Simulation summary

DFT-PBE gives RuCoSi4 [R-3m] a volume of the unit cell (hexagonal axes, Z = 3) of 254.4 Å³ and a volume per atom of 14.13 Å³.
r²SCAN+D3(BJ) predicts that ZrHf₂SSe₅ [Cm, #8] has a conventional cell volume (18 atoms) of 448.4 Å³.
DFT-r2SCAN predicts that barium zirconium borate (BaZr(BO₃)₂) [R3̄c, #167] has a cell volume (hexagonal axes, 60 atoms) of 789.0 Å³.
PET-MAD-S 1.6 (machine-learned potential) predicts that ZrAu₃NaTe₄ [P4̄2m, #111] has a unit cell volume (Z = 1) of 277.9 Å³.